Crystal, Symmetry, Functional, Volume [Å³ per atom]
Sr₂SeO, P4/mmm, PET-OMAD-S (machine-learned potential), 24.2
(S2IF2)(BF4), P1, r²SCAN+D3, 19.0
TlNi₃, I4/mmm, r²SCAN+rVV10, 14.9
VRbF₆, F-43m, r²SCAN+rVV10, 18.2
LaCaF₅, I4₁md, r²SCAN, 13.0
WMoCl6, C2, r²SCAN+U, 25.9
PbIn2Te4, R-3m, r²SCAN+rVV10, 32.2
NbP, I4₁md, DFT-LDA, 15.3